HgTeO3 in #2 by r2SCANh -> theoretical band gap 3.4 eV
C4F6 in R-3m by HSE06+D3 -> theoretical band gap 7.7 eV